Calculated properties

| Formula | Space group | Theory | Result |
|---|---|---|---|
| B4MoNb | Pmmm | DFT (PBEsol) | unit cell volume 53.09 Å³; number of formula units Z 1 |
| Ga2In3Mg2 | P-1 | r2SCAN meta-GGA | unit cell volume 157.7 Å³; number of atoms in the cell 7 |
| wurtz-stannite AgCd2GaSe4 | Pmn21 | MACE-MPA-0+D3(BJ) (machine-learned potential) | unit cell volume (16 atoms) 429.3 Å³ |
| Al4CdP4Se | R3m | MACE-MPA-0 (machine-learned potential) | unit cell volume (hexagonal axes) 663.9 Å³; number of atoms in the cell 30; volume per atom 22.13 Å³ |
| AuScTe2 | R3m | MACE-MPA-0 (machine-learned potential) | unit cell volume (hexagonal axes, 12 atoms) 352.7 Å³; volume per atom 29.39 Å³ |
| CdHgMgTe3 | C222 | PBE+D3 | unit cell volume (Z = 4) 815.1 Å³; volume per atom 33.96 Å³ |
| O6Si2Ti | C2 | DFT (PBEsol) | unit cell volume (18 atoms) 265.4 Å³; volume per atom 14.74 Å³ |
| Al2HfTi | P4/mmm | r²SCAN+rVV10 | unit cell volume (4 atoms) 68.96 Å³ |